Simulation summary

Within r2SCAN with HSE06's shift, a-Sn0.7In0.3O1.85 (remark: a learned potential made the glass) is found to have an optical constant n at 633 nm of 2.097.
Within r2SCAN with HSE06's shift, amorphous In55Zn45 oxide (remark: a learned potential made the glass) is found to have an optical constant n at 633 nm of 2.162.
Within r2SCAN with HSE06's shift, a-Al0.78La0.22OxNy (N/(N+O) = 0.32) (remark: a learned potential made the glass) is found to have an optical constant n at 633 nm of 1.942.